DD-r²SCANH with spin-orbit coupling predicts that Mg2Ge3O8 (C2/m) has a DD-r²SCANH direct–fundamental gap difference Eg,dir − Eg of 0.27 eV. DD-r²SCANH with spin-orbit coupling predicts that HfGeO4 (I41/a) has a DD-r²SCANH direct–fundamental gap difference Eg,dir − Eg of 0.18 eV. DD-r²SCANH with spin-orbit coupling gives SrLuCuS3 (Cmcm) a DD-r²SCANH direct–fundamental gap difference Eg,dir − Eg of 0.22 eV. DD-r²SCANH with spin-orbit coupling predicts that chalcopyrite CdSiAs2 has a DD-r²SCANH direct–fundamental gap difference Eg,dir − Eg of 0.00 eV. DD-r²SCANH with spin-orbit coupling gives MoCa2O5 (C2) a DD-r²SCANH direct–fundamental gap difference Eg,dir − Eg of 0.11 eV. DD-r²SCANH with spin-orbit coupling predicts that InZn2NaTe4 (I-42m) has a DD-r²SCANH direct–fundamental gap difference Eg,dir − Eg of 0.00 eV.